First-principles data

Crystal; Space group; Case; observed; Functional; Remark; Result
Ca₂Rh₄AuSb₃; P4̄m2, No. 115; -; -; r²SCAN; -; calculated E_gap 0.00 eV
MgCu2SiS2Se2; C2; -; -; PET-OMAD-S (machine-learned potential); -; bulk modulus B 73 GPa
BaGa₂UBr₈; P2/m, No. 10; -; -; HSE; -; calculated E_gap 2.26 eV
Al₃W/a-SiO₂ stack; -; -; -; r²SCAN; a learned potential made the glass; "Φm,eff 4.001 eV; vacuum work function of the electrode cleaved from the insulator 4.237 eV; work of separation with slabs frozen at the interface geometry 0.612 J/m2"
YHfB₄; P6/mmm, No. 191; SL with (m, n) = (1, 1); -; r²SCAN; -; electrical resistivity at 300 K 8.2 uOhm cm
AcI₂Br; Cmcm, No. 63; -; -; r2SCAN+rVV10; -; "overall nucleus-to-nucleus thickness of the 2D sheet 4.27 angstrom; interlayer distance in the bulk crystal 6.88 angstrom; shortest distance between atoms in adjacent layers 3.99 angstrom"
chalcopyrite silver aluminium sulfide; I4̄2d, No. 122; -; density 3.94 g/cm³ (chalcopyrite); r²SCAN; -; "mass density 3.89 g cm⁻³; ΔE vs. competing phases -79 meV atom⁻¹; cohesive energy 4.01 eV atom⁻¹"
NbZrW; Imma, No. 74; -; -; GGA-PBEsol; -; "lowest Γ-point phonon frequency excluding acoustic modes (imaginary reported as negative) 59.44 cm⁻¹; λe-ph 0.446; electron mean free path (EMFP) at 300 K 3.901 nm"
BaRu₃Ge₆; Cmcm, No. 63; -; -; r²SCAN; -; "ħω_p (intraband, unscreened) 2.60 eV; lowest principal unscreened plasma frequency 0.62 eV; lowest plasmon excitation energy 15.67 eV; solar energy absorption of an opaque layer 55 %; visible transmittance T_vis at a film thickness of 10 nm 29 %; hyperbolic bandwidth 0.39 eV"
Ni₂VTeSe₂; P2₁/m, No. 11; -; -; r2SCAN+rVV10; -; "PDOS(EF) of nickel 3d orbitals per eV per atom of Ni 0.59; PDOS(EF) of vanadium 3d orbitals per eV per atom of V 0.52; PDOS(EF) of tellurium 5s orbitals per eV per atom of Te 0.008; PDOS(EF) of tellurium 5p orbitals per eV per atom of Te 0.41; PDOS(EF) of selenium 4p orbitals per eV per atom of Se 0.23"
K₂ZnSb(SH)S₃; P1̄, No. 2; Br incorporated on the S sublattice, Wyckoff position 2i (0.01, 0.8, 0.29); -; r2SCAN with HSE06 band edges; -; "(+/0) level relative to the valence band maximum 1.99 eV; (+/0) level's depth below the conduction band minimum 1.70 eV; (0/-) level relative to the valence band maximum 2.34 eV; (0/-) level's depth below the conduction band minimum 1.35 eV"
RhSbSe; P2₁3, No. 198; -; -; r2SCAN+D4; -; ΔEf -0.65 eV atom⁻¹